Calculated properties

According to DFT-r2SCAN, Ga12NiY4 in Im-3m has a ħω_p (intraband, unscreened) of 3.52 eV, a lowest plasmon energy of 14.35 eV, a localized surface plasmon resonance quality factor −ε_1/ε_2 at 633 nm of 0.18, a solar absorptance of an opaque sample of 32 %, a VLT (10 nm film) of 13 % and a mean imaginary part of the interband dielectric function from 800 to 2500 nm of 62.